1. GaO5V2 [P-1]: r2SCAN unit cell volume 488.2 Å³, number of formula units Z 6
2. GeNb2Ni2Si3 [Pm]: PBE unit cell volume 115.6 Å³, number of atoms in the cell 8
3. HfPd8 [I4/mmm]: GFN1-xTB (tight binding) volume of the conventional unit cell 299.7 Å³, number of formula units Z 2, volume per atom 16.65 Å³
4. BaHg2Tl6 [P4/mmm]: r2SCAN+rVV10 volume of the unit cell (Z = 1) 269.4 Å³
5. V3RuPd2As3 [Cm]: PBE cell volume V (36 atoms) 547.9 Å³, volume per atom 15.22 Å³
6. Y2AlSi2 [Immm]: PBEsol volume of the unit cell 198.3 Å³, number of formula units Z 2, volume per atom 19.83 Å³
7. As2NbPdRb [I-4m2]: r2SCAN unit cell volume 251.4 Å³, number of formula units Z 2
8. perovskite LaO3Rh: PBE unit-cell volume (20 atoms) 255.6 Å³